Simulation summary

W6ZrLi8N12 (space group P-31m)
functional: DFT-r2SCAN
calculated energy band gap: 0.64 eV

K4U5O21Te2 (space group P-1)
functional: DFT-HSE06
calculated direct gap Eg^dir: 3.80 eV
calculated band gap including spin-orbit coupling: 3.34 eV
calculated direct gap Eg,dir with spin-orbit coupling included: 3.44 eV

ordered Ba0.5Sr0.5Te (space group P4/mmm), T/K = 600
functional: r2SCAN+rVV10
third-order anharmonic force in classically sampled thermal configurations as a percent of the harmonic force: 28
percentage share of four-phonon interactions in the scattering of heat-conducting phonons: 25
coherences' conductivity κC as a percentage of total lattice thermal conductivity: 4

NiCuAsS2 (space group Cmc2_1)
functional: DFT-r2SCAN
stiffness coefficient c11: 159 GPa
stiffness coefficient c12: 91.2 GPa
stiffness coefficient c13: 53.7 GPa
stiffness coefficient c22: 175 GPa
stiffness coefficient c23: 64.5 GPa
stiffness coefficient c33: 214 GPa

Hg4NaSbTe3 (space group I-4c2)
functional: r2SCAN+rVV10
density: 8.29 g/cm³
cohesive energy: 1.85 eV atom⁻¹
total density of states (TDOS) at EF: 0.033 per eV per atom

Zr4C2BiAs (space group P-6m2)
functional: DFT-r2SCAN
remark: metallic, and in good metals electrons carry most of the heat
bulk/shear modulus ratio: 1.85
longitudinal wave speed cL: 5.56 km s⁻¹
S-wave velocity VS: 3.12 km s⁻¹
average speed of sound: 3.47 km s⁻¹
Debye temperature TD: 397 K
theoretical minimum κL: 0.97 W m-1 K-1

Li2GeSe3 (space group Amm2)
functional: DFT-r2SCAN
mean atomic volume: 22.1 Å3/atom

C10H12Br4CuN2 (space group C2/c)
functional: r2SCAN+rVV10
hole effective mass along b: 1.4 m_e
mh* along a: 5.0 m_e
effective hole mass along the ab-plane normal: 20 m_e